| Crystal | Symmetry | Theory | Remark | Result |
|---|---|---|---|---|
| Ni4Pd3Pt | I4/mmm | HSE | doubtful | cell volume 217.1 Å³; number of formula units Z 2 |
| K4Cr2O7 | C2 | r2SCAN+U | - | cell volume 441.0 Å³; number of atoms in the cell 26; volume per atom 16.96 Å³ |
| Fe2Mn5O8 | I-4m2 | r2SCAN+U | - | cell volume (Z = 2) 403.2 Å³ |
| Ca2Ir3O8 | R-3m | SevenNet-0 (machine-learned potential) | - | cell volume (hexagonal axes) 521.1 Å³; number of atoms in the cell 39; volume per atom 13.36 Å³ |
| ZnHg4S2Te3 | R3m | Stillinger-Weber (force field) | - | cell volume (hexagonal axes) 866.7 Å³; number of formula units Z 3 |
| Y2Sn3Si2 | C2/m | r2SCAN+rVV10 | - | cell volume 323.9 Å³; number of formula units Z 2 |
| AuRuSc2 | Fm-3m | PET-OMAD-S (machine-learned potential) | - | cell volume (16 atoms) 274.6 Å³ |
| Ta2NbC3 | P-6m2 | GGA-PBEsol | - | cell volume 155.0 Å³; number of formula units Z 2 |
| Ta2O5 (tantalum pentoxide) | Pmmn | PET-OMat-S (machine-learned potential) | - | cell volume 197.9 Å³; number of atoms in the cell 14 |
| AlNaGe | P4/nmm | r²SCAN | - | cell volume 126.4 Å³; number of formula units Z 2 |
| Hf2CN | P6_3/mmc | MACE-MPA-0 (machine-learned potential) | - | cell volume (8 atoms) 96.33 Å³ |
| ThTi2O6 (thorium titanate) | C2/c | r²SCAN | - | cell volume (Z = 4) 438.1 Å³; volume per atom 12.17 Å³ |
| La3BN3F3 | P63/m | r²SCAN | - | cell volume 300.2 Å³; number of formula units Z 2; volume per atom 15.01 Å³ |
| Al6MoTi | P-1 | GGA-PBE | - | cell volume 123.7 Å³; number of formula units Z 1; volume per atom 15.47 Å³ |
| ordered In0.5Ga0.5F3 | Fm-3m | HSEsol | - | cell volume 483.2 Å³; number of atoms in the cell 32 |
| alpha-stannous pyrophosphate | - | GGA-PBEsol | - | cell volume 332.8 Å³; number of formula units Z 2 |
| Sn2AuSb | R-3m | GGA-PBEsol | - | cell volume (hexagonal axes, 12 atoms) 301.2 Å³ |
| RhCs2Br2F4 | I4/mmm | r2SCAN+rVV10 | - | cell volume (Z = 2) 419.8 Å³ |
| Ti2NaO4 | Fd-3m | r²SCAN | - | cell volume (56 atoms) 643.4 Å³ |
| FeNi | R-3m | GGA-PBE | - | cell volume (hexagonal axes) 67.80 Å³; number of atoms in the cell 6 |
| SrNb2O5 | Cmmm | GGA-PBEsol | - | cell volume (Z = 2) 195.8 Å³ |
| HfP2O6 | Pa-3 | r²SCAN | - | cell volume (36 atoms) 544.3 Å³ |
| Cu6NaCsS4 | C2/m | r²SCAN | - | cell volume 879.8 Å³; number of formula units Z 4 |
| Ba4Ge2Te5Se3 | P1 | r2SCAN+rVV10 | - | cell volume 489.4 Å³; number of formula units Z 1 |
| TaPdPt3 | C2/c | r²SCAN | - | cell volume (20 atoms) 309.0 Å³ |
| AlNiIrFe | Pmmm | MS-B86bl | - | cell volume (4 atoms) 50.41 Å³ |
| PtTi3N | Pm-3m | GGA-PBEsol | - | cell volume (Z = 1) 66.62 Å³ |
| ordered Ti0.4Zr0.6N | R-3m | GGA-PBE | - | cell volume (hexagonal axes) 333.7 Å³; number of atoms in the cell 30; volume per atom 11.12 Å³ |
| Yb2H2BrCl | P4mm | mBEEF | - | cell volume 112.4 Å³; number of atoms in the cell 6; volume per atom 18.74 Å³ |
| CsAlF4 (cesium tetrafluoroaluminate) | I-4m2 | GGA-PBEsol | - | cell volume 231.1 Å³; number of atoms in the cell 12 |
| CaBa2F6 | P-62m | r²SCAN | - | cell volume (9 atoms) 140.5 Å³ |
| Ti2FeRuCo2Al2 | P-4m2 | HSE | - | cell volume 98.63 Å³; number of formula units Z 1 |